DFT results

Ti2AlC(0001) [P63/mmc] with a Hf2S(0001) [P63/mmc] overlayer; r2SCAN+rVV10; work of separation W_sep 3.88 J m⁻²; minimum atom–atom distance between film and substrate 2.83 Å; V_CPD -0.44 eV
SrCuAs(10-10) [P63/mmc] with a FeAl3Si2(001) [Pbcn] overlayer; r2SCAN+rVV10 (remark: this method failed a lab check: work of separation); work of separation W_sep 1.89 J m⁻²
Zn(0001) in contact with SrHfO3(001); r2SCAN+rVV10 (remark: this method failed a lab check: a work of adhesion's change between two substrates); work of separation W_sep 0.85 J m⁻²; metal–substrate work of adhesion Wa (not exceeding 2σ_metal) 0.85 J m⁻²; equilibrium contact angle 62 °
CaZrO3(010) [Pnma] with a MnPd(001) [P4/mmm] overlayer; r2SCAN+rVV10 (remark: this method failed a lab check: work of separation); work of separation W_sep 1.65 J m⁻²
Fm-3m Au(100) on Fd-3m ZnGa2O4(110), fit 4; r2SCAN+rVV10 (remark: this method failed a lab check: work of separation); work of separation W_sep 0.982 J m⁻²
Sr(111) in contact with AlN(10−10); r2SCAN+rVV10 (remark: this method failed its lab check); work of separation W_sep 1.57 J m⁻²; metal–substrate work of adhesion Wa (not exceeding 2σ_metal) 0.86 J m⁻²; equilibrium contact angle 0 °
C2/c Nb2O5(100) on P-31m BaSb2O6(10-11); r2SCAN+rVV10; work of separation W_sep 1.13 J m⁻²; minimum atom–atom distance between film and substrate 1.97 Å; interfacial dipole shift 0.647 eV
Fm-3m Ag(111) on R-3m PdCoO2(0001); r2SCAN+rVV10; work of separation W_sep 3.56 J m⁻²; minimum atom–atom distance between film and substrate 2.79 Å; V_CPD 0.0697 eV
InGaN2(100) [Pmc21] [wurtzite (11-20)] with an InN(10-10) [P63mc] overlayer, coincidence cell 3; r2SCAN+rVV10; work of separation W_sep 1.64 J m⁻²; minimum atom–atom distance between film and substrate 2.16 Å; interfacial dipole shift 0.145 eV
Pnma GeSe(100) on R-3m CuInO2(11-20); r2SCAN+rVV10; work of separation W_sep 0.83 J m⁻²; minimum atom–atom distance between film and substrate 1.96 Å; interfacial dipole shift 0.23 eV
Pnma CoB(110) on Fd-3m MgAl2O4(110); r2SCAN+rVV10 (remark: this method failed a lab check: work of separation); work of separation W_sep 1.76 J m⁻²
CaGa4O7(110) [C2/c] with a Rb2PtS2(011) [Immm] overlayer; r2SCAN+rVV10; work of separation W_sep 0.72 J m⁻²; minimum atom–atom distance between film and substrate 2.29 Å; interfacial dipole shift -1.19 eV
AlGaAs2(100) [P-4m2] [zincblende (110)] with an AlAs(110) [F-43m] overlayer; r2SCAN+rVV10; work of separation W_sep 1.99 J m⁻²; minimum atom–atom distance between film and substrate 2.45 Å; interfacial dipole shift 0.00102 eV
F-43m BN(110) on P42/nmc HfO2(100), fit 4; r2SCAN+rVV10; work of separation W_sep 1.16 J m⁻²; minimum atom–atom distance between film and substrate 1.46 Å; interfacial dipole shift 1.95 eV
Fm-3m PaN(110) on F-43m TiCoSb(110); r2SCAN+rVV10 (remark: this method failed a lab check: work of separation); work of separation W_sep 2.44 J m⁻²
ScNiSb(110) [F-43m] with a RbTbS2(10-14) [R-3m] overlayer; r2SCAN+rVV10; work of separation W_sep 0.73 J m⁻²; minimum atom–atom distance between film and substrate 2.42 Å; interfacial dipole shift -1.26 eV
Rh(111) in contact with Al-ended Ti2AlC(0001); r2SCAN+rVV10 (remark: this method failed its lab check); work of separation W_sep 4.79 J m⁻²; metal–substrate work of adhesion Wa (not exceeding 2σ_metal) 4.79 J m⁻²; equilibrium contact angle 37 °
SrNb4O6(001) [P4/mmm] with a Mg(0001) [P63/mmc] overlayer; r2SCAN+rVV10; work of separation W_sep 0.987 J m⁻²; minimum atom–atom distance between film and substrate 2.02 Å; V_CPD 0.885 eV
Al3Sc(111) on BN(0001) (layered boron nitride structure); r2SCAN+rVV10 (remark: this method failed its lab check); work of separation W_sep 0.33 J m⁻²; metal–substrate work of adhesion Wa (not exceeding 2σ_metal) 0.33 J m⁻²; equilibrium contact angle 142 °
ZnO(0001)A [P63mc] with a BaPdS2(110) [Cmcm] overlayer; r2SCAN+rVV10; work of separation W_sep 1.28 J m⁻²; minimum atom–atom distance between film and substrate 2.26 Å; interfacial dipole shift -0.266 eV
Au(111) in contact with K-ended KMgF3(001); r2SCAN+rVV10 (remark: this method failed a lab check: a work of adhesion's change between two substrates); work of separation W_sep 0.350 J m⁻²; metal–substrate work of adhesion Wa (not exceeding 2σ_metal) 0.353 J m⁻²; equilibrium contact angle 135 °
TaRu(111) [P4/mmm] with a Pd4S(100) [P-421c] overlayer; r2SCAN+rVV10; work of separation W_sep 4.76 J m⁻²; minimum atom–atom distance between film and substrate 2.48 Å; V_CPD 1.59 eV
ZnSnSb2(110) [I-42d] with an InSb(110) [F-43m] overlayer; r2SCAN+rVV10; work of separation W_sep 1.20 J m⁻²; minimum atom–atom distance between film and substrate 2.60 Å; interfacial dipole shift -0.180 eV
ZrMo2O8(001) [C2/c] with a Gd2BiO2(001) [I4/mmm] overlayer; r2SCAN+rVV10 (remark: this method failed a lab check: work of separation); work of separation W_sep 2.90 J m⁻²